r2SCAN+rVV10 gives MgCN$_{2}$ [R-3m] a magnetic moment of 0.00 μB per formula unit.

r2SCAN+rVV10 predicts that PbThF$_{6}$ [P2$_{1}$/m] has a magnetic moment of 0.00 μB per formula unit.

DFT (r2SCAN) predicts that Ti$_{6}$Re$_{5}$Sn [Immm] has a magnetic moment of 0.00 μB per formula unit.

DFT (r2SCAN) gives VMnP [P4/nmm] (remark: doubtful; other calculations of this phase find no net moment) a magnetic moment of 0.95 μB per formula unit.

DFT (r2SCAN) gives CaPbS$_{2}$ [I4$_{1}$/amd] a magnetic moment of 0.00 μB per formula unit.

DFT (r2SCAN) predicts that AgGeAsO$_{6}$ [P312] has a magnetic moment of 0.00 μB per formula unit.

hybrid DFT (HSE06) predicts that K$_{2}$CaSiS$_{4}$ [Pc] has a magnetic moment of 0.00 μB per formula unit.

optB88-vdW gives BaSrNiVO$_{6}$ [F-43m] (remark: another spin order may be lower) a magnetic moment of 0.97 μB per formula unit.

r2SCAN+U predicts that Cr$_{2}$SiO$_{5}$ [C2/c] has a magnetic moment of 0.00 μB per formula unit.

DFT (r2SCAN) predicts that GaGeO$_{3}$ [C2/c] has a magnetic moment of 0.00 μB per formula unit.

DFT (PBEsol) gives SrCuPF [P4/nmm] a magnetic moment of 0.00 μB per formula unit.

vdW-DF2 gives Fe$_{2}$MnSi [Fm-3m] (remark: in its own antiferromagnetic order) a magnetic moment of 0.00 μB per formula unit.

DFT (r2SCAN) gives Ba$_{12}$Pd$_{5}$In [Immm] a magnetic moment of 1.51 μB per formula unit.

DFT (r2SCAN) gives Mg3FeH6 [Cmcm] a magnetic moment of 0.00 μB per formula unit.

r2SCAN+rVV10 predicts that BaMg2Pt [Cmcm] has a magnetic moment of 0.00 μB per formula unit.

r2SCAN+rVV10 predicts that V2Ni3Pd3 [Fmmm] (remark: another spin order may be lower) has a magnetic moment of 2.37 μB per formula unit.

r2SCAN+U gives Ba10AgAuV6O24 [P-3] a magnetic moment of 0.00 μB per formula unit.

DFT (r2SCAN) predicts that LiAc$_{4}$CuO$_{8}$ [Cmmm] has a magnetic moment of 0.00 μB per formula unit.

r2SCAN+rVV10 gives Fe$_{3}$Zn$_{3}$As$_{4}$ [P-4m2] a magnetic moment of 0.00 μB per formula unit.

DFT (r2SCAN) predicts that rock-salt BaSe has a magnetic moment of 0.00 μB per formula unit.

r2SCAN+U predicts that LiNiF$_{4}$ [C2] has a magnetic moment of 0.00 μB per formula unit.

WC gives PrInSe$_{2}$ [Amm2] (remark: another spin order may be lower) a magnetic moment of 2.08 μB per formula unit.

DFT (LDA) gives RuCoPtAl [F-43m] (remark: another spin order may be lower) a magnetic moment of 1.55 μB per formula unit.

DFT (PBEsol) gives GdRu$_{2}$GeC [Cmcm] (remark: other calculations of this phase find no net moment) a magnetic moment of 7.03 μB per formula unit.